Calculated properties

| Formula | Functional | Remark | Computed band-gap energy of the gate insulator [eV] |
|---|---|---|---|
| a-Al2Hf2O7/4H-SiC | dielectric-dependent PBE0 | a learned potential made the glass | 6.642 |
| a-Ge0.8Hf0.2O2/GaN | dielectric-dependent PBE0 | a learned potential made the glass | 6.555 |
| amorphous Y0.6Er0.4O1.5 on SiGe | dielectric-dependent PBE0 | a learned potential made the glass; this method failed its lab check; 4f levels left out | 5.606 |